Computed values

Calculations on the (001) face of orthorhombic MgLa₃Al [Cmcm] (8.2 Å thick film) with BLYP yield a mean density of states in a window of roughly ±0.2 eV centred on EF of 1.164 states/eV per atom.

Calculations on VMo [Pm-3m] with WC yield a mean density of states in a window of roughly ±0.2 eV centred on EF of 0.689 states/eV per atom and an average band velocity magnitude at EF of 6.608 10⁵ m/s.

Calculations on NiPt2Ge2 [P4/mbm] (at 5 GPa) with DFT-LDA yield a mean density of states in a window of roughly ±0.2 eV centred on EF of 0.257 states/eV per atom.

Calculations on YPt2Sn [P63/mmc] (+1.5% uniaxial strain along [1-100]) with GGA-PBEsol yield a mean density of states in a window of roughly ±0.2 eV centred on EF of 0.450 states/eV per atom, an energy relative to the unstrained structure of 2.055 meV atom⁻¹ and a uniaxial stress σ (positive in tension) of 2.185 GPa.

Calculations on the (112̄0) face of trigonal ZnNbF₆ [P312] (7.5 Å thick film) with HSE yield a mean density of states in a window of roughly ±0.2 eV centred on EF of 0.608 states/eV per atom.

With mBEEF, we obtain for cubic TaMoW₂ [Fm3̄m] (remark: doubtful) a mean density of states in a window of roughly ±0.2 eV centred on EF of 0.373 states/eV per atom.

Calculations on hexagonal Sc₃O [P6₃22] with WC yield a mean density of states in a window of roughly ±0.2 eV centred on EF of 1.445 states/eV per atom.

Calculations on rhombohedral Y₂MoAl₃ [R3̄m] (in the unit cell of Sc₂MoAl₃) with DFT-LDA yield a mean density of states in a window of roughly ±0.2 eV centred on EF of 0.702 states/eV per atom.

With HSE, we obtain for CaYCu2Ga4 [Amm2] a mean density of states in a window of roughly ±0.2 eV centred on EF of 0.235 states/eV per atom.

Calculations on hexagonal ScNi₅ [P6/mmm] ([11̄00], [112̄0] shear strain component = +4.5%) with GGA-PBEsol yield a mean density of states in a window of roughly ±0.2 eV centred on EF of 1.058 states/eV per atom, an electron spin polarization in an energy window around EF of -16.60 %, a largest on-site spin moment of 0.308 μ_B, an energy relative to the unstrained structure of 6.392 meV atom⁻¹ and a shear component of the stress tensor of 3.631 GPa.

With mBEEF, we obtain for hexagonal Zn₃PdGa₃Sn₂ [P6̄2m] (remark: doubtful) a mean density of states in a window of roughly ±0.2 eV centred on EF of 0.366 states/eV per atom.

Calculations on orthorhombic ZrIr₂ [Cmmm] with HISS yield a mean density of states in a window of roughly ±0.2 eV centred on EF of 0.426 states/eV per atom.

With r²SCAN, we obtain for V2MoCrN4 [P-6m2] (on the lattice of Ta2MoCrN4) a mean density of states in a window of roughly ±0.2 eV centred on EF of 0.557 states/eV per atom.

Calculations on Mg2RuIn [P63/mmc] with r²SCAN yield a mean density of states in a window of roughly ±0.2 eV centred on EF of 0.518 states/eV per atom.

Calculations on TaGeSb [P4/nmm] with DFT-LDA yield a mean density of states in a window of roughly ±0.2 eV centred on EF of 0.327 states/eV per atom.

With r²SCAN, we obtain for the (110) surface of Sc2SbTe [P4/mmm] (11.6 Å film) a mean density of states in a window of roughly ±0.2 eV centred on EF of 0.557 states/eV per atom.

With GGA-PBEsol, we obtain for the (100) face of monoclinic Zn₂Ga₂Al₃ [C2/m] (22.8 Å thick film) a mean density of states in a window of roughly ±0.2 eV centred on EF of 0.370 states/eV per atom.

With HSEsol+SOC, we obtain for orthorhombic Ga₂NSb [Pmc2₁] (at a pressure of 2 GPa) a mean density of states in a window of roughly ±0.2 eV centred on EF of 0.118 states/eV per atom.

Calculations on TaAlPt3 [Cmcm] (on the lattice of TaAlRu3) with r²SCAN+SOC yield a mean density of states in a window of roughly ±0.2 eV centred on EF of 0.414 states/eV per atom.

Calculations on tetragonal SrNi₂Ga₂ [I4/mmm] (in the unit cell of SrNi₂Si₂) with r²SCAN+rVV10 yield a mean density of states in a window of roughly ±0.2 eV centred on EF of 0.687 states/eV per atom.

Calculations on tetragonal GaSnBi [I4mm] (-0.5% isotropic strain within the (100) plane) with r²SCAN yield a mean density of states in a window of roughly ±0.2 eV centred on EF of 0.481 states/eV per atom, an average band velocity magnitude at EF of 11.42 10⁵ m/s, an energy relative to the unstrained structure of 0.319 meV atom⁻¹ and a half-trace of the in-plane stress tensor (compression negative) of -0.321 GPa.

Calculations on CoNiB2 [Amm2] with HSE yield a mean density of states in a window of roughly ±0.2 eV centred on EF of 0.320 states/eV per atom, an average band velocity magnitude at EF of 5.143 10⁵ m/s, a Hill-averaged shear modulus GH of 151.5 GPa, a Young's modulus E in the Hill approximation of 390.7 GPa, a Hill-averaged Poisson ratio of 0.289 and a vL (polycrystal) of 8.223 km/s.

Calculations on cubic Ba₂LaCoO₆ [Fm3̄m] ((001) biaxial strain, ε∥ = +2%, ε⊥ = 0) with r²SCAN yield a mean density of states in a window of roughly ±0.2 eV centred on EF of 0.564 states/eV per atom, an electron spin polarization in an energy window around EF of -99.97 %, a largest on-site spin moment of 1.498 μ_B and a half-trace of the in-plane stress tensor (compression negative) of 5.843 GPa.

With optB88-vdW, we obtain for orthorhombic TaVMo₂ [Cmmm] a mean density of states in a window of roughly ±0.2 eV centred on EF of 0.763 states/eV per atom and an average band velocity magnitude at EF of 5.446 10⁵ m/s.

Calculations on rhombohedral Hf₃NbN₃ [R3m] with HSEsol yield a mean density of states in a window of roughly ±0.2 eV centred on EF of 0.259 states/eV per atom.

Calculations on the (11-20) surface of RbMoTeO6 [P312] (8.0 Å film) with TM yield a mean density of states in a window of roughly ±0.2 eV centred on EF of 0.218 states/eV per atom.

Calculations on tetragonal Mo₃Re₅ [P4/mmm] with PBEsol+SOC yield a mean density of states in a window of roughly ±0.2 eV centred on EF of 0.900 states/eV per atom.

With sX-LDA, we obtain for tetragonal Zr₂Ta₃NbN₂ [P4mm] a mean density of states in a window of roughly ±0.2 eV centred on EF of 0.501 states/eV per atom.

With r²SCAN+rVV10, we obtain for RuPt5 [Cmmm] a mean density of states in a window of roughly ±0.2 eV centred on EF of 1.465 states/eV per atom.

With HSE, we obtain for tetragonal Au₂Cu [I4/mmm] a mean density of states in a window of roughly ±0.2 eV centred on EF of 0.197 states/eV per atom and an average band velocity magnitude at EF of 13.78 10⁵ m/s.

With r²SCAN, we obtain for monoclinic Pb₃Se₄ [C2/m] a mean density of states in a window of roughly ±0.2 eV centred on EF of 0.508 states/eV per atom.

With HSEsol, we obtain for Nb2Ru5Ir [Amm2] a mean density of states in a window of roughly ±0.2 eV centred on EF of 0.825 states/eV per atom.